r2SCAN+U run on tetragonal CrLuO4 in I4122, tetragonal finished: Curie temperature = 55 K, mean-field ordering temperature = 77 K, Weiss temperature θW = 77 K, bandwidth of spin-wave excitations = 73 meV, stiffness constant D in the magnon dispersion E = Dq² = 115 meV Å², exchange stiffness = 0.61 pJ/m
r²SCAN run on Ag3ThBr8 in R-3m finished: Curie temperature = 81 K, mean-field ordering temperature = 181 K, Weiss temperature θW = 174 K, bandwidth of spin-wave excitations = 864 meV
r²SCAN run on O2V(B) finished: Curie temperature = 378 K, mean-field ordering temperature = 560 K, Weiss temperature θW = 525 K, bandwidth of spin-wave excitations = 561 meV [observed: VO2 (rutile, P42/mnm): Curie-Weiss temperature -720 K (magnetic susceptibility)]
r2SCAN+U run on trigonal F6MgMnNi in P-31c, trigonal finished: Curie temperature = 50 K, mean-field ordering temperature = 69 K, Weiss temperature θW = -50 K, bandwidth of spin-wave excitations = 18 meV, stiffness constant D in the magnon dispersion E = Dq² = 55 meV Å², exchange stiffness = 0.63 pJ/m
r²SCAN run on trigonal AlInO6Ru in P-31c, trigonal finished: Curie temperature = 240 K, mean-field ordering temperature = 320 K, Weiss temperature θW = 320 K, bandwidth of spin-wave excitations = 118 meV
r²SCAN run on NbV4Sn in F-43m finished: Curie temperature = 11 K, mean-field ordering temperature = 17 K, Weiss temperature θW = 17 K, bandwidth of spin-wave excitations = 68 meV
r²SCAN run on orthorhombic Cu2Y6Zn in Immm, orthorhombic finished: Curie temperature = 5.0 K, mean-field ordering temperature = 6.4 K, Weiss temperature θW = 5.5 K, bandwidth of spin-wave excitations = 112 meV
r²SCAN run on BaNi3Cu2 in P6/mmm finished: Curie temperature = 56 K, mean-field ordering temperature = 70 K, Weiss temperature θW = 70 K, bandwidth of spin-wave excitations = 256 meV
r²SCAN run on cubic Ag3F12Li4Sr in Im-3, cubic finished: Curie temperature = 8.7 K, mean-field ordering temperature = 11 K, Weiss temperature θW = 11 K, bandwidth of spin-wave excitations = 8.4 meV, stiffness constant D in the magnon dispersion E = Dq² = 27 meV Å², exchange stiffness = 0.15 pJ/m
r²SCAN run on tetragonal CrPt2Rh9 in P4/mmm, tetragonal finished: Curie temperature = 422 K, mean-field ordering temperature = 621 K, Weiss temperature θW = 621 K, bandwidth of spin-wave excitations = 198 meV
r²SCAN run on Sc12Co6Ru in Im-3 finished: Curie temperature = 264 K, mean-field ordering temperature = 373 K, Weiss temperature θW = 373 K
r²SCAN run on Zr2MnZn in P4/mmm finished: Curie temperature = 852 K, mean-field ordering temperature = 1030 K, Weiss temperature θW = 1030 K
r²SCAN run on rhombohedral F6MgRh in R-3, rhombohedral finished: Curie temperature = 1.9 K, mean-field ordering temperature = 2.8 K, Weiss temperature θW = 2.8 K, bandwidth of spin-wave excitations = 3.0 meV, stiffness constant D in the magnon dispersion E = Dq² = 4.5 meV Å², exchange stiffness = 0.02 pJ/m
r2SCAN+U run on FeAuF6 in R-3 finished: Curie temperature = 598 K, mean-field ordering temperature = 859 K, Weiss temperature θW = -662 K, bandwidth of spin-wave excitations = 218 meV, stiffness constant D in the magnon dispersion E = Dq² = 605 meV Å², exchange stiffness = 6.8 pJ/m
r²SCAN run on Sc12Co6In in Im-3 finished: Curie temperature = 193 K, mean-field ordering temperature = 286 K, Weiss temperature θW = 286 K
r²SCAN run on monoclinic Ag2F8Ir in C2/m, monoclinic finished: Curie temperature = 115 K, mean-field ordering temperature = 226 K, Weiss temperature θW = 126 K, bandwidth of spin-wave excitations = 382 meV